First-principles data

| compound | symmetry | theory | result |
|---|---|---|---|
| La2Mg16Al | R3m | r²SCAN | orbital-resolved DOS at E_F for La 5d (eV⁻¹ per La atom) 0.86; orbital-resolved DOS at E_F for La 4f (eV⁻¹ per La atom) 0.079; orbital-resolved DOS at E_F for Al 3p (eV⁻¹ per Al atom) 0.28 |
| CaFe2Al10 | Cmcm | r²SCAN | orbital-resolved DOS at E_F for Ca 3d (eV⁻¹ per Ca atom) 0.13; orbital-resolved DOS at E_F for Fe 3d (eV⁻¹ per Fe atom) 0.48; orbital-resolved DOS at E_F for Al 3p (eV⁻¹ per Al atom) 0.10 |
| MnAuZn2 | I4/mmm | r²SCAN | orbital-resolved DOS at E_F for Mn 3d (eV⁻¹ per Mn atom) 0.40; orbital-resolved DOS at E_F for Au 5d (eV⁻¹ per Au atom) 0.071; orbital-resolved DOS at E_F for Zn 3d (eV⁻¹ per Zn atom) 0.005 |
| La2Pd4Zn3 | Cmce | r²SCAN | orbital-resolved DOS at E_F for La 5d (eV⁻¹ per La atom) 0.66; orbital-resolved DOS at E_F for La 4f (eV⁻¹ per La atom) 0.080; orbital-resolved DOS at E_F for Pd 4d (eV⁻¹ per Pd atom) 0.13; orbital-resolved DOS at E_F for Zn 3d (eV⁻¹ per Zn atom) 0.008 |
| Al2Nb2Zr | P4/mbm | r²SCAN | orbital-resolved DOS at E_F for Zr 4d (eV⁻¹ per Zr atom) 0.72; orbital-resolved DOS at E_F for Nb 4d (eV⁻¹ per Nb atom) 0.88; orbital-resolved DOS at E_F for Al 3p (eV⁻¹ per Al atom) 0.10 |
| Ca2Ga4Ni3Rh | P-4m2 | r²SCAN | orbital-resolved DOS at E_F for Ca 3d (eV⁻¹ per Ca atom) 0.32; orbital-resolved DOS at E_F for Ni 3d (eV⁻¹ per Ni atom) 0.41; orbital-resolved DOS at E_F for Rh 4d (eV⁻¹ per Rh atom) 0.30; orbital-resolved DOS at E_F for Ga 4s (eV⁻¹ per Ga atom) 0.055; orbital-resolved DOS at E_F for Ga 4p (eV⁻¹ per Ga atom) 0.42 |
| GeS3Se4Y8 | R-3m | r²SCAN | orbital-resolved DOS at E_F for Y 4d (eV⁻¹ per Y atom) 0.66; orbital-resolved DOS at E_F for Ge 4s (eV⁻¹ per Ge atom) 0.005; orbital-resolved DOS at E_F for Ge 4p (eV⁻¹ per Ge atom) 0.12; orbital-resolved DOS at E_F for Se 4p (eV⁻¹ per Se atom) 0.084; orbital-resolved DOS at E_F for S 3p (eV⁻¹ per S atom) 0.052 |
| Y2Ag3AuAl4 | P-4m2 | r²SCAN | orbital-resolved DOS at E_F for Y 4d (eV⁻¹ per Y atom) 0.95; orbital-resolved DOS at E_F for Ag 4d (eV⁻¹ per Ag atom) 0.071; orbital-resolved DOS at E_F for Au 5d (eV⁻¹ per Au atom) 0.12; orbital-resolved DOS at E_F for Al 3p (eV⁻¹ per Al atom) 0.43 |
| AuCa3Sb | P21/m | r2SCAN+rVV10 | orbital-resolved DOS at E_F for Ca 3d (eV⁻¹ per Ca atom) 0.32; orbital-resolved DOS at E_F for Au 5d (eV⁻¹ per Au atom) 0.030; orbital-resolved DOS at E_F for Sb 5s (eV⁻¹ per Sb atom) 0.014; orbital-resolved DOS at E_F for Sb 5p (eV⁻¹ per Sb atom) 0.10 |
| Au2In2Y | Pmmn | r²SCAN | orbital-resolved DOS at E_F for Y 4d (eV⁻¹ per Y atom) 0.41; orbital-resolved DOS at E_F for Au 5d (eV⁻¹ per Au atom) 0.049; orbital-resolved DOS at E_F for In 5s (eV⁻¹ per In atom) 0.061; orbital-resolved DOS at E_F for In 5p (eV⁻¹ per In atom) 0.21 |
| In3Sc2Zn3 | P-6m2 | r²SCAN | orbital-resolved DOS at E_F for Sc 3d (eV⁻¹ per Sc atom) 0.75; orbital-resolved DOS at E_F for Zn 3d (eV⁻¹ per Zn atom) 0.008; orbital-resolved DOS at E_F for In 5s (eV⁻¹ per In atom) 0.054; orbital-resolved DOS at E_F for In 5p (eV⁻¹ per In atom) 0.28 |
| EuHg | Pm-3m | r²SCAN | orbital-resolved DOS at E_F for Eu 5d (eV⁻¹ per Eu atom) 0.58; orbital-resolved DOS at E_F for Eu 4f (eV⁻¹ per Eu atom) 0.42; orbital-resolved DOS at E_F for Hg 5d (eV⁻¹ per Hg atom) 0.015 |
| Ag5PdSc6 | Cmmm | r²SCAN | orbital-resolved DOS at E_F for Sc 3d (eV⁻¹ per Sc atom) 0.87; orbital-resolved DOS at E_F for Pd 4d (eV⁻¹ per Pd atom) 0.16; orbital-resolved DOS at E_F for Ag 4d (eV⁻¹ per Ag atom) 0.067 |
| InMg2Sn3 | Cmmm | r²SCAN | orbital-resolved DOS at E_F for In 5s (eV⁻¹ per In atom) 0.13; orbital-resolved DOS at E_F for In 5p (eV⁻¹ per In atom) 0.29; orbital-resolved DOS at E_F for Sn 5s (eV⁻¹ per Sn atom) 0.076; orbital-resolved DOS at E_F for Sn 5p (eV⁻¹ per Sn atom) 0.46 |
| Y2Pd4GaAl3 | P-4m2 | r²SCAN | orbital-resolved DOS at E_F for Y 4d (eV⁻¹ per Y atom) 1.00; orbital-resolved DOS at E_F for Pd 4d (eV⁻¹ per Pd atom) 0.26; orbital-resolved DOS at E_F for Ga 4s (eV⁻¹ per Ga atom) 0.034; orbital-resolved DOS at E_F for Ga 4p (eV⁻¹ per Ga atom) 0.55; orbital-resolved DOS at E_F for Al 3p (eV⁻¹ per Al atom) 0.58 |
| CsHgPo | Immm | r2SCAN+rVV10 | orbital-resolved DOS at E_F for Hg 5d (eV⁻¹ per Hg atom) 0.001; orbital-resolved DOS at E_F for Po 6p (eV⁻¹ per Po atom) 0.035 |
| HfCuZn4 | P4/mmm | r²SCAN | orbital-resolved DOS at E_F for Hf 5d (eV⁻¹ per Hf atom) 1.05; orbital-resolved DOS at E_F for Cu 3d (eV⁻¹ per Cu atom) 0.056; orbital-resolved DOS at E_F for Zn 3d (eV⁻¹ per Zn atom) 0.010 |
| Ga4Hf3Pd2 | C2/m | r²SCAN | orbital-resolved DOS at E_F for Hf 5d (eV⁻¹ per Hf atom) 1.12; orbital-resolved DOS at E_F for Pd 4d (eV⁻¹ per Pd atom) 0.42; orbital-resolved DOS at E_F for Ga 4s (eV⁻¹ per Ga atom) 0.028; orbital-resolved DOS at E_F for Ga 4p (eV⁻¹ per Ga atom) 0.27 |
| In2Ni3Sr | P6/mmm | r²SCAN | orbital-resolved DOS at E_F for Sr 4d (eV⁻¹ per Sr atom) 0.15; orbital-resolved DOS at E_F for Ni 3d (eV⁻¹ per Ni atom) 0.35; orbital-resolved DOS at E_F for In 5s (eV⁻¹ per In atom) 0.039; orbital-resolved DOS at E_F for In 5p (eV⁻¹ per In atom) 0.28 |
| C3Sn3Ti2Zr4 | C2/c | r²SCAN | orbital-resolved DOS at E_F for Zr 4d (eV⁻¹ per Zr atom) 0.53; orbital-resolved DOS at E_F for Ti 3d (eV⁻¹ per Ti atom) 0.73; orbital-resolved DOS at E_F for Sn 5s (eV⁻¹ per Sn atom) 0.022; orbital-resolved DOS at E_F for Sn 5p (eV⁻¹ per Sn atom) 0.22; orbital-resolved DOS at E_F for C 2p (eV⁻¹ per C atom) 0.054 |
| Mo2Pd4Pt3 | P-1 | r²SCAN | orbital-resolved DOS at E_F for Mo 4d (eV⁻¹ per Mo atom) 1.10; orbital-resolved DOS at E_F for Pd 4d (eV⁻¹ per Pd atom) 0.44; orbital-resolved DOS at E_F for Pt 5d (eV⁻¹ per Pt atom) 0.53 |
| Ba2YbCu4O8 | Cmmm | r²SCAN | orbital-resolved DOS at E_F for Ba 5d (eV⁻¹ per Ba atom) 0.012; orbital-resolved DOS at E_F for Yb 5d (eV⁻¹ per Yb atom) 0.006; orbital-resolved DOS at E_F for Yb 4f (eV⁻¹ per Yb atom) 0.084; orbital-resolved DOS at E_F for Cu 3d (eV⁻¹ per Cu atom) 0.25; orbital-resolved DOS at E_F for O 2p (eV⁻¹ per O atom) 0.13 |
| CFLa2 | R3m | r²SCAN | orbital-resolved DOS at E_F for La 5d (eV⁻¹ per La atom) 0.78; orbital-resolved DOS at E_F for La 4f (eV⁻¹ per La atom) 0.078; orbital-resolved DOS at E_F for C 2p (eV⁻¹ per C atom) 0.045; orbital-resolved DOS at E_F for F 2p (eV⁻¹ per F atom) 0.022 |
| Ag6Ba2Zn3 | P-62m | r²SCAN | orbital-resolved DOS at E_F for Ba 5d (eV⁻¹ per Ba atom) 0.66; orbital-resolved DOS at E_F for Ag 4d (eV⁻¹ per Ag atom) 0.029; orbital-resolved DOS at E_F for Zn 3d (eV⁻¹ per Zn atom) 0.005 |